Simulation summary

formula; symmetry; system; theory; result
Mn2CoAuP2; Pmn21; -; PBE; "density of states N(E) averaged over approximately EF ± 0.4 eV 0.682 states/eV per atom; degree of spin polarisation around EF -7.28 %; maximum atom-resolved spin moment 3.489 μ_B"
Au3Ga2Ba; P-3m1, No. 164; -; r²SCAN; density of states N(E) averaged over approximately EF ± 0.4 eV 0.380 states/eV per atom
Al2CuRu; Cmme, No. 67; Cu-site Co (Co_{Cu}), 1 of 8 replaced; LDA; "density of states N(E) averaged over approximately EF ± 0.4 eV 0.544 states/eV per atom; degree of spin polarisation around EF -9.72 %; total spin moment per cell 1.103 μ_B; maximum atom-resolved spin moment 0.856 μ_B"
In3Te4; R-3m, No. 166; -; PBE+D3(BJ); density of states N(E) averaged over approximately EF ± 0.4 eV 0.278 states/eV per atom